{"formula": "BaC2O4·2H2O", "sg": "P2_1/c, no. 14", "xc": "r²SCAN+rVV10", "Ba RMS displacement per axis at 0 K [angstrom]": 0.040, "H RMS displacement per axis at 0 K [angstrom]": 0.136, "C RMS displacement per axis at 0 K [angstrom]": 0.057, "O RMS displacement per axis at 0 K [angstrom]": 0.071}